OsSbS [P21/c] by PET-OMAD-S (machine-learned potential) => volume of the unit cell (Z = 4) 219.9 Å³
niobium molybdenum selenide (NbMo3Se8) [P-6m2, #187] by GFN1-xTB (tight binding) (remark: doubtful: it relaxed to a cell whose proportions differ from the given one's by over 8%) => volume of the conventional unit cell (12 atoms) 232.7 Å³
chromium uranium oxide (CrUO4) [Pbcn, #60] by r2SCAN+U => cell volume (24 atoms) 294.0 Å³
Cs2ZnSnTeSe3 [Cm, #8] by HSE06 => cell volume V 559.6 Å³, number of formula units Z 2